Computed values

monoclinic ZnAgLaAs₂ (No. 11) / r²SCAN / ρ_calc: 6.75 g cm⁻³ / E_compound − E_competing phases: -9 meV/atom / E_coh per atom: 3.64 eV per atom
tetragonal RuTaBaAs₂ (No. 119) / r²SCAN / unsigned quadrupole coupling constant (QCC) of Ta: 1587 MHz / highest nuclear quadrupole resonance frequency of tantalum: 340 MHz / principal component of the electric field gradient at the ruthenium site: 9.52 ×10²¹ V/m² / EFG asymmetry parameter η at the Ru site: 0.00 / unsigned quadrupole coupling constant (QCC) of Ru: 106 MHz / highest nuclear quadrupole resonance frequency of ruthenium: 31.8 MHz
orthorhombic In₃Ni₂Ba (No. 63) / r²SCAN / unscreened intraband plasma energy: 2.98 eV / lowest-energy plasmon: 11.30 eV / solar absorptance of an opaque sample: 45 % / visible light transmission (VLT) through a 10 nm film: 29 % / width of the energy range where the principal components of Re ε differ in sign: 0.00 eV / mean imaginary part of the interband dielectric function from 800 to 2500 nm: 31
tetragonal CuPd₃Pt₂ (No. 123), (110) slab, 7.8 Å film / HSE / E_vac − EF: 5.3 eV
BaCaAs2 (P-6m2) / MS2 (remark: doubtful: it includes the strain energy of another functional's geometry) / E_f: -1.2 eV per atom
monoclinic VAlGa₂O₆ (No. 15), at 600 K / r²SCAN+U / wavenumber below which vibrational modes carry 50% of the heat current: 78 cm^-1 / wavenumber below which vibrational modes carry 90% of the heat current: 214 cm^-1
hexagonal Hf₇Si (No. 187) / r²SCAN / average volume per atom: 21 Å3/atom
tetragonal Ga₂TeSe₄ (No. 87) / r²SCAN+rVV10 / 298 K rms displacement ⟨u_c²⟩^(1/2) of gallium atoms: 0.086 angstrom / rms thermal displacement of Ga atoms normal to the c axis at 298 K: 0.115 angstrom / 298 K rms displacement ⟨u_c²⟩^(1/2) of tellurium atoms: 0.096 angstrom / rms thermal displacement of Te atoms normal to the c axis at 298 K: 0.116 angstrom / 298 K rms displacement ⟨u_c²⟩^(1/2) of selenium atoms: 0.100 angstrom / rms thermal displacement of Se atoms normal to the c axis at 298 K: 0.107 angstrom
orthorhombic SrSF (No. 64) / HSE / calculated bandgap energy: 2.7 eV
monoclinic KHoC₂O₆ (No. 15) / r²SCAN / maximum polar LO phonon wavenumber: 1660 cm^-1
tetragonal WRb₄O₅ (No. 79), on the lattice of Cs4WO5 / HSE / calculated minimum direct energy gap: 3.449 eV
tetragonal Ga₉ZrY₂ (No. 123) / r²SCAN / interband ε2 at 0.5 eV: 120 / interband ε2 at 0.75 eV: 42 / interband ε2 at 1 eV: 24 / interband ε2 at 1.25 eV: 22 / interband ε2 at 1.5 eV: 29 / interband ε2 at 2 eV: 30